{"formula": "Mn3IrP", "sg": "P-4m2", "xc": "r²SCAN", "magnetic moment per formula unit [μB]": 0.00}
{"formula": "NaAg2OsCl8", "sg": "P2/m", "xc": "r2SCAN+rVV10", "magnetic moment per formula unit [μB]": 0.00}
{"formula": "AlGeO3", "sg": "P-31m", "xc": "r²SCAN", "magnetic moment per formula unit [μB]": 0.00}
{"formula": "Mn3N", "sg": "P6322", "xc": "r2SCAN+rVV10", "magnetic moment per formula unit [μB]": 0.00}
{"formula": "TiV5Ga2", "sg": "R3m", "xc": "r²SCAN", "magnetic moment per formula unit [μB]": 0.93}
{"formula": "Li2BeF4", "sg": "Cmcm", "xc": "r²SCAN", "magnetic moment per formula unit [μB]": 0.00}
{"formula": "Sr2YbNbO6", "sg": "P21/c", "xc": "r²SCAN", "magnetic moment per formula unit [μB]": 0.00}
{"formula": "PbHf24Si7O64", "sg": "P-42m", "xc": "r²SCAN", "magnetic moment per formula unit [μB]": 0.00}
{"formula": "C20H18Cr", "sg": "P21/c", "xc": "r2SCAN+rVV10", "magnetic moment per formula unit [μB]": 0.00}
{"formula": "La4PdTl12", "sg": "P4/mmm", "xc": "r²SCAN", "magnetic moment per formula unit [μB]": 0.00}
{"formula": "FeCoNi6B4", "sg": "Amm2", "xc": "optB88-vdW", "remark": "another spin order may be lower", "magnetic moment per formula unit [μB]": 2.93}
{"formula": "Sc3TiIn4", "sg": "P4/mmm", "xc": "r²SCAN", "magnetic moment per formula unit [μB]": 0.6}